Formula	Symmetry	System	experimental value	Theory	Remark	Result
theta-CuGa₂(101) slab	-	top layer Ga, then Cu	-	r²SCAN	-	work function 4.3 eV
Tl₂SeO₄	Pnma	-	formation enthalpy = -151 kcal/mol (298 K)	SCAN	-	energy of formation -0.9 eV per atom
C2/c Cu6Sn5(001) on Cmce P(010)	-	-	-	r2SCAN+rVV10	this method failed a lab check: work of separation	work of separation 0.76 J/m²
WO3	Pbcn	Nd on W's site	-	r2SCAN with HSE06 band edges	further charges may be stable	zero phonon line (electron capture at charge -2) 1.65 eV; relaxation energy (electron capture at charge -2) 1.43 eV; mean phonon energy (electron capture at charge -2) 61 meV; lower bound on the Huang Rhys factor (electron capture at charge -2) 23.4; classical barrier to nonradiative capture (electron capture at charge -2) 0.01 eV
BaSrAgSn	F-43m	-	-	r²SCAN	-	interband ε2 (0.5 eV) 25; interband ε2 (0.75 eV) 7.0; interband ε2 (1 eV) 7.5; interband ε2 (1.25 eV) 8.5; interband ε2 (1.5 eV) 14; interband ε2 (2 eV) 9.6
YSc₂ZnO	P4/mmm	-	-	r²SCAN	-	bulk modulus 99 GPa
Tl3PbNbO5	Cm	-	-	HSE	without LO-TO splitting	top optical phonon 681 cm⁻¹
Ta₆Au₇C₄	R-3m	-	-	r²SCAN	-	volume 15 Å³ per atom
LuTiSi	P4/nmm	-	-	r²SCAN	-	absorption of a small sphere in water (400 to 700 nm) 13 μm²/μm³; absorption of a small sphere in water (700 to 1350 nm) 5.7 μm²/μm³
Pnma Sr3SiO(010) on C2/c Nb2O5(111)	-	-	-	r2SCAN+rVV10 with HSE06 band edges	-	valence offset (film less substrate) 3.94 eV; conduction offset (film less substrate) 0.514 eV
cubic BaFeO3	Pm-3m	Sn substituting for Fe, 1 in 8	-	r²SCAN	-	density of states within about 0.4 eV of the Fermi level 0.151 states/eV per atom; spin polarisation near the Fermi level 38.10 %; net spin moment of the cell 28 μB; largest spin moment on one atom 3.560 μB
MgPNS₂	P2₁2₁2₁	-	-	r2SCAN+rVV10	-	energy of formation -0.9 eV per atom
Cs₃TmAc₂Se₆	C2/m	-	-	r2SCAN+rVV10	-	distance to the next valence band 0.00 eV
alpha-quartz SiO2	P3221	B on Si's site next to Ga on Si's site	-	HSE	the host may rearrange around B_Si–Ga_Si(0)	binding energy (positive if they attract) (Fermi level at the valence band's top) 0.93 eV; binding energy (positive if they attract) (between neutral defects) 1.34 eV
Ca₃Ga₂Ge₂	Immm	-	-	r²SCAN	-	resistivity times mean free path along worst axis 190 ×10⁻¹⁶ Ω m²
ZrPd₅Zn	P4/mmm	-	-	SG4	without LO-TO splitting	top optical phonon 252 cm⁻¹
Ca₂Au₂In	Immm	-	-	r²SCAN	-	volume 25 Å³ per atom
rutile MnF2	P42/mnm	-	-	BLYP	the highest polar mode's	TO phonon at Γ 311 cm⁻¹
Ca₂MnTaO₆	P2₁/m	-	-	r2SCAN+U shifted to the HSE06 gap	-	refractive index at long wavelengths 2.11; electronic permittivity 4.43; refractive index at 589 nm 2.19; birefringence at long wavelengths 0.135; birefringence at 589 nm 0.213; onset of direct absorption at 1 per μm 2.74 eV
ScIr₂Al	Fm-3m	-	-	r²SCAN	-	wavelength (dip in reflectance) 430 nm; reflectance (dip in reflectance) 29 %
alpha-Al₂O₃	R-3c	Zr-for-Al substitution, in the growth that favours it most	-	r2SCAN with HSE06 band edges	-	formation energy with Fermi level at valence band top (charge +1) -2.56 eV; formation energy with Fermi level at valence band top (charge 0) 3.71 eV; formation energy with Fermi level at valence band top (charge -1) 11.16 eV; formation energy with Fermi level at valence band top (charge -2) 19.34 eV; formation energy with Fermi level at valence band top (charge -3) 27.86 eV
Sn₂GeSi₅	P3m1	-0.8% biaxial strain in the (0001) plane	-	WC	doubtful: the average over energy may be far from the value at the Fermi level itself, and can even change the other way	density of states within about 0.2 eV of the Fermi level 0.102 states/eV per atom
C9H12BrN3O4S	P-1	-	-	r2SCAN+rVV10	-	volume 10 Å³ per atom
K2ZnSn	Cmcm	-	-	r²SCAN	-	electron mass (along c) 0.49 m_e; electron mass (along a) 0.83 m_e; electron mass (along b) 2.1 m_e
Cu₈As₂P	Immm	-	-	r²SCAN	-	states at the Fermi level 0.23 per eV per atom
interface between Sc (0001) and Ni₂Si (210)	-	-	-	r2SCAN+rVV10	this method failed its lab check	work of separation 3.72 J/m²; work of adhesion (at most twice the metal's surface energy) 3.00 J/m²; contact angle 0 degrees
L12 ZrAl3	Pm-3m	at 6 GPa	-	r²SCAN	-	lowest optical phonon at the zone centre (negative if imaginary) 237.0 cm⁻¹
Y2FeSbO7	Imma	-	-	r2SCAN+U	-	hole mass (along a) 1.6 m_e; hole mass (along b) 3.2 m_e; hole mass (along c) 7.7 m_e
MnAg₅	Cmmm	-	-	AM05	doubtful: it includes the strain energy of another functional's geometry	energy of formation 0.1 eV per atom
MnZn2Ga	I4/mmm	-	-	r²SCAN	-	states at the Fermi level per eV per atom of its element (Mn 3d) 0.71; states at the Fermi level per eV per atom of its element (Zn 3d) 0.012; states at the Fermi level per eV per atom of its element (Ga 4s) 0.064; states at the Fermi level per eV per atom of its element (Ga 4p) 0.25
V₂Te₂O₉	P2₁/c	interstitial H, in the growth that favours it most	-	r2SCAN with HSE06 band edges	-	formation energy with Fermi level at valence band top (charge +1) -1.70 eV; formation energy with Fermi level at valence band top (charge 0) 0.40 eV
RbBiPo₂	R-3m	-	-	r2SCAN+rVV10	-	energy above hull 0.0 meV/atom; cohesive energy 2.63 eV/atom; density 7.23 g/cm³; formation energy with spin-orbit coupling -0.462 eV/atom